Calculated properties

With G0W0 from r2SCAN (with r2SCAN's spin-orbit coupling added), we obtain for Be2MgTe3 (Cc) a theoretical least direct gap by G0W0 with spin-orbit coupling of 3.67 eV and a theoretical excess of the least direct gap over the band gap by G0W0 with spin-orbit coupling of 0.55 eV.

Calculations on K2GeAs2 (Ibam) with G0W0 from r2SCAN (with r2SCAN's spin-orbit coupling added) yield a theoretical least direct gap by G0W0 with spin-orbit coupling of 2.09 eV and a theoretical excess of the least direct gap over the band gap by G0W0 with spin-orbit coupling of 0.12 eV.

Calculations on monoclinic perovskite bismuth scandium oxide with G0W0 from r2SCAN (with r2SCAN's spin-orbit coupling added) yield a theoretical least direct gap by G0W0 with spin-orbit coupling of 4.12 eV and a theoretical excess of the least direct gap over the band gap by G0W0 with spin-orbit coupling of 0.16 eV.

Calculations on VBi2CsO6 (P2_1/m) with G0W0 from r2SCAN (with r2SCAN's spin-orbit coupling added) yield a theoretical least direct gap by G0W0 with spin-orbit coupling of 4.30 eV and a theoretical excess of the least direct gap over the band gap by G0W0 with spin-orbit coupling of 0.09 eV.

Calculations on ordered Mg0.5Zn0.5S (Pna2_1) with G0W0 from r2SCAN (with r2SCAN's spin-orbit coupling added) yield a theoretical least direct gap by G0W0 with spin-orbit coupling of 4.62 eV and a theoretical excess of the least direct gap over the band gap by G0W0 with spin-orbit coupling of 0.00 eV.